Computed values

Calculations on (H3O)HSO4 in P212121 with r²SCAN+rVV10 yield an electron mass (along c) of 0.51 m_e, an electron mass (along a) of 0.52 m_e and an electron mass (along b) of 0.54 m_e.

With rVV10, we obtain for a 2D form of silicon phosphide (parallel-stacked bilayer, P on top of P) a binding energy of the two layers of 0.251 J/m².